Simulation summary

crystal; symmetry; system; method; average Mössbauer isomer shift (IS) referenced to iridium metal [mm/s]
Hf4Ir3Cu; I4/mmm, #139; 193Ir nuclear gamma resonance (NGR) spectrum; r2SCAN; 1.92
Y3Ir8Cu; R3m; 193Ir Mössbauer spectrum; r2SCAN; 1.10
ScTi2Ir2; Cmcm; 193Ir Mössbauer spectrum; r2SCAN; 1.46
VIr; Cmmm, #65; 193Ir nuclear gamma resonance (NGR) spectrum; r2SCAN; 1.29
Ti3VIr6; P2_1/m, #11; 193Ir nuclear gamma resonance (NGR) spectrum; r2SCAN; 0.95
Zr6MoIr5; Cmmm, #65; 193Ir nuclear gamma resonance (NGR) spectrum; r2SCAN; 1.54
Y2Ir12Si7; P-3, #147; 193Ir nuclear gamma resonance (NGR) spectrum; r2SCAN; -0.36
V2RhIrGe2; Pm, #6; 193Ir nuclear gamma resonance (NGR) spectrum; r2SCAN; 1.48